Calculations on TaVC (space group P3m1) with r2SCAN meta-GGA yield a C11 of 470 GPa, a C12 of 154 GPa, a C13 of 130 GPa, a C33 of 480 GPa, a C44 of 96.5 GPa and a C14 of -43.0 GPa.
With r2SCAN meta-GGA, we obtain for a MgZrGa2(111) slab (space group P4/mmm) (remark: on (111), N next to Mg and Zr, H to Ga and Zr) a dissociation barrier of adsorbed NH3 (r2SCAN) of 0.91 eV, a r2SCAN E_act for surface dissociation of NH3 (gas-phase initial state) of 0.04 eV, a r2SCAN final-state (FS) energy of NH3 split into neighbouring adsorbates of -1.37 eV and a r²SCAN transition state energy for dissociative chemisorption of NH3 of 0.038 eV.
Calculations on HfRhIrPt (space group Pmmm) with r2SCAN meta-GGA (remark: metallic, and in good metals electrons carry most of the heat) yield a ratio of bulk modulus to shear modulus of 1.74, a compressional wave velocity of 5.11 km s⁻¹, a shear sound velocity of 2.91 km s⁻¹, an average acoustic velocity of 3.24 km s⁻¹, a Debye temperature θD of 387 K and a glass limit of κ_lat of 0.98 W/mK.
With r2SCAN meta-GGA, we obtain for ZnC4O4·2H2O (space group C2/c) a C11 of 50.7 GPa, a C12 of 25.3 GPa, a C13 of 40.4 GPa, a C22 of 25.1 GPa, a C23 of 35.4 GPa and a C33 of 171 GPa.